Calculated properties

We ran HSE06 with spin–orbit coupling on CB electrons in monoclinic YMoN3 (space group C2/c, monoclinic) and found that its Seebeck coefficient S at T = 900 K and doping concentration 1e+18 cm⁻³ is -794 uV/K, its Seebeck coefficient S at T = 900 K and doping concentration 1e+19 cm⁻³ is -595 uV/K, its Seebeck coefficient S at T = 900 K and doping concentration 1e+20 cm⁻³ is -398 uV/K and its Seebeck coefficient S at T = 900 K and doping concentration 1e+21 cm⁻³ is -205 uV/K.
When tetragonal Sc5Zn3 (space group P4/mmm, tetragonal) is calculated with r2SCAN, the magnetic ordering temperature in the mean-field approximation is 371 K.
When tetragonal Rb2NbBr4Cl2 (space group I4/mmm, tetragonal) is calculated with r2SCAN+rVV10, the magnetic moment per atom is 0.00 Bohr magnetons per atom.
We ran r2SCAN+rVV10 on Y2CoSe2F4 (space group Cm) and found that its maximum local magnetic moment is 2.27 μ_B, its net magnetization is 0.00 T, its unsigned degree of spin polarisation at EF is 0.00 % and its lowest energy among non-FM spin configurations, referenced to FM is -142 meV per magnetic atom.
We ran r2SCAN on La2HfPt3Ge4 (space group P-4m2) and found that its R at λ = 450 nm is 47 %, its R at λ = 550 nm is 47 %, its R at λ = 633 nm is 52 % and its R at λ = 650 nm is 53 %.
We ran r2SCAN on orthorhombic CaCd4 (space group Immm, orthorhombic) and found that its mean Bader effective charge QB of Ca is 1.36 e and its mean Bader effective charge QB of Cd is -0.34 e.
When the (010) surface of Ho2Ni2Pb (space group Cmmm) (ending in Ho over Ni) is calculated with r2SCAN, the WF is 2.97 eV.
When orthorhombic Na3Sr2EuBiSb2 (space group Amm2, orthorhombic) is calculated with r2SCAN+rVV10, the average QTAIM atomic volume of Na is 10.3 Å³, the average QTAIM atomic volume of Sr is 23.0 Å³, the average QTAIM atomic volume of Eu is 25.7 Å³, the average QTAIM atomic volume of Bi is 64.8 Å³ and the average QTAIM atomic volume of Sb is 57.8 Å³.
When orthorhombic La4CBiTe (space group Cmcm, orthorhombic) is calculated with r2SCAN+rVV10, the EF-referenced center of mass of the occupied Te 5p partial DOS is -4.05 eV.
We ran r2SCAN on orthorhombic HfMoGa (space group Imma, orthorhombic) (remark: metallic, and in good metals electrons carry most of the heat) and found that its electronic thermal conductivity from the Wiedemann–Franz law at 300 K is 25 W/m·K, its bulk/shear modulus ratio is 1.97, its longitudinal sound velocity is 5.09 km s⁻¹, its shear-wave speed cs is 2.80 km s⁻¹, its average speed of sound is 3.12 km s⁻¹, its Debye temperature (ΘD) is 360 K and its minimum lattice contribution to the thermal conductivity is 0.89 W/m·K.
When trigonal BaMgAg2Zn2 (space group P-3m1, trigonal) is calculated with r2SCAN, the bulk elastic modulus is 49 GPa.
We ran HISS on cubic MgSnCu4 (space group F-43m, cubic) and found that its cell volume per atom is 14.6 Å³ per atom.